According to LDA, CoAlRuCu [I4/mmm] has a DOS near EF (about ±0.4 eV) of 1.033 states/eV per atom, a spin polarization near EF of -21.46 % and a maximum local spin moment of 1.076 μ_B.
At the r2SCAN level, Fe2CuAl2 [R-3m] shows an absorptive part of the interband relative permittivity at 3 eV of 12 and an absorptive part of the interband relative permittivity at 5 eV of 12.
At the r2SCAN level, monoclinic In-Ga-Sn compound In4GaSn [C2/m] shows an E_f of 0.06 eV/atom.
According to r2SCAN, orthorhombic lanthanum nickel germanide (La2NiGe3) [Fmmm] has an unscreened intraband plasma energy of 2.59 eV, a lowest unscreened intraband plasma energy over electric-field directions of 2.36 eV, a lowest plasmon energy ħω_pl of 13.67 eV, a solar absorptance of an opaque sample of 51 %, a visible transmittance T_vis at a film thickness of 10 nm of 27 % and a width of the photon-energy range with hyperbolic dispersion of 0.00 eV.
According to r2SCAN+rVV10, C12H14N4O4Zn [C2/c] has an in-plane me* of 5.9 m₀, an electron DOS mass mde of 5.1 m₀, a NC (300 K) of 2.9e+20 per cm³, a gap to the next-higher conduction band of 0.02 eV, a mh of 14 m₀ and a hole mass mh along the layers of 9.3 m₀.
According to r2SCAN+rVV10, monoclinic manganese platinum sulfide (Mn2PtS6) [C2/m] (T = 600 K) has a phonon thermal conductivity along the a axis of 7.3 W/mK, a lattice contribution to the b-axis thermal conductivity of 30 W/mK and a κL,c of 5.5 W/mK.
According to r2SCAN, KCuHfSe2S [Cmcm] (at 300 K) has a cubic anharmonicity of the forces at classical thermal amplitudes as a percentage of the harmonic term of 21, a percentage of the inverse lifetime of heat-carrying phonons due to four-phonon collisions of 13 and a Wigner coherence term as a percentage of total κL of 7.
At the r2SCAN level, ZrNb4Mn5 [P4/mmm] shows an electric field gradient Vzz at Zr of -4.83 ×10²¹ V/m², a quadrupole asymmetry parameter for zirconium of 0.00, an abs(CQ) for Zr of 20.5 MHz and a highest nuclear quadrupole resonance frequency of zirconium of 6.16 MHz.
At the HSE06 level, LaSe2I2 [P-1] shows a theoretical energy gap of 2.02 eV.
At the r2SCAN+rVV10 level, C7H5NO5Sr [P-1] shows a hole eff. mass (4° from [1−11]) of 5.3 m₀, a hole effective mass at 27° from the normal to the ac plane of 8.2 m₀ and a hole eff. mass (25° from [10−1]) of 20 m₀.
At the r2SCAN shifted to the HSE06 gap level, monoclinic HgBa2B2S6 [C2/m] shows a refractive index n for 589 nm light polarised at 12° to the c axis of 2.37, a refractive index at 589 nm in a direction 13° from the a axis of 2.53 and a refractive index nb at 589 nm of 2.95.
At the r2SCAN+rVV10 level, amorphous SiMgOxNy (Si:Mg = 81:19, O:N = 91:9) (remark: a learned potential made the glass; this method failed its lab check; its conductivities tend to be low) shows an Allen–Feldman thermal conductivity κAF at 300 K of 1.02 W/mK and a thermal diffusivity at 300 K of 0.527 mm²/s.
According to r2SCAN, trigonal SiGe4C [P3m1] (P = 3 GPa) has a cell volume per atom of 18.2 Å^3/atom.
At the r2SCAN level, a disordered solid solution of FexNi1−xB (x = 0.733) [Cmcm] shows a mixing enthalpy of 18.9 meV atom⁻¹, a mixing enthalpy interaction parameter of 0.194 eV per shared site, a net spin magnetic moment per atom of 0.66 Bohr magnetons per atom, a density of 6.99 g/cm³ and a volume in excess of the Vegard's law prediction of -0.1 %.
At the r2SCAN level, NbWPt14 [P4/mmm] shows a DOS at EF of 0.78 per eV per atom.
At the r2SCAN level, orthorhombic Hf-Mn-Al compound HfMn5Al7 [Imm2] shows a closest Mn–Mn contact distance of 2.46 Å, a NN Mn–Al separation of 2.49 Å and a NN Hf–Al separation of 2.91 Å.
At the r2SCAN level, triclinic sodium uranium molybdenum oxide (Na6U2Mo4O21) [P-1] shows an electric field gradient Vzz at U of 81.0 ×10²¹ V/m² and a quadrupole asymmetry parameter for uranium of 0.75.
At the PET-OMAD-S (machine-learned potential) level, rhombohedral scandium carbide (Sc2C) [R-3m] shows a bulk modulus of 68 GPa.
At the r2SCAN+rVV10 level, the (0 1 0) surface plane of orthorhombic manganese ruthenium cobalt arsenide (Mn3Ru2CoAs3) [Amm2] (film thickness 22.0 Å) shows an E_vac − EF of 4.29 eV.
At the r2SCAN with hybrid band edges level, the amorphous Zr0.7Nb0.3O2.15/GaN interface (remark: a learned potential made the glass; this method failed a lab check: barrier for electrons) shows a conduction band offset ΔEc (positive if lower in GaN) of 0.844 eV.
According to r2SCAN, tetragonal Ni2GdGeSi [I4mm] has a cell volume per atom of 15.5 Å^3/atom.
At the r2SCAN+U level, tetragonal niobium vanadium oxide (NbVO4) [I41md] shows a 300 K effective density of valence-band states NV of 6.9e+20 per cm³, a ΔE to next VB (same spin) of 0.00 eV and an energy separation between the spin-up and spin-down valence-band maxima of 1.47 eV.
According to r2SCAN+rVV10, monoclinic rubidium potassium sodium chloride (RbK3Na2Cl6) [C2/m] has an E_f of -2.20 eV/atom.
At the r2SCAN+rVV10 with HSE06 band edges level, Br on Se's site in Tl3VSe4 [I-43m] shows a transition level ε(+/0) measured from the VBM of 1.40 eV and a transition level ε(+/0) measured down from the CBM of 0.90 eV.
At the PBEsol level, monoclinic scandium copper silver oxide (Sc2CuAgO4) [C2/m] (P = 1.5 GPa) shows a CBM effective mass of 0.67 m₀.
At the r2SCAN+U level, triclinic iron oxide (Fe14O15) [P-1] shows an E_hull of 29 meV atom⁻¹ and a density of 5.65 g/cm³.
According to HSE06, orthorhombic Co-Ni-Al compound Co2NiAl3 [Cmmm] has a net magnetization of 0.28 Bohr magnetons per atom.
At the r2SCAN level, ScBi2Sb [Cmc21] shows a Debye temperature (elastic) of 173.3 K.
According to HSE06, tetragonal barium iridium oxide (Ba3IrO6) [P4/mnc] has a theoretical smallest direct band-gap energy Eg,dir of 1.96 eV.
At the PBEsol level, rhombohedral cesium rubidium cerium chloride (CsRb2CeCl6) [R3] shows a wavenumber of the lowest-lying optical phonon at the Brillouin zone centre (negative if imaginary) of 42.44 1/cm.
According to r2SCAN+rVV10, MgZn3Po4 [P-43m] has an E_f of -0.37 eV/atom.
At the r2SCAN level, triclinic barium strontium gallium selenide (BaSrGa2Se5) [P-1] shows an E_f of -1.45 eV/atom.